Simulation summary

Q: What does DFT (r2SCAN) give for ZnAc2O4 (I4/mmm)?
A: The unit cell volume (Z = 2) is 208.7 Å³ and the volume per atom is 14.91 Å³.

Task: estimate the r²SCAN+U result for ilmenite FeTiO3 (R-3).
Answer: unit cell volume (hexagonal axes, 30 atoms) 318.6 Å³